First-principles data

Within r²SCAN, CsZnAlSb2 (I-4m2, No. 119) is found to have a mass density of 4.95 g/cm^3, a decomposition energy ΔE_d (compound minus competing phases) of -16 meV per atom, an atomisation energy per atom of 2.60 eV/atom and a N(E_F) of 0.13 per eV per atom.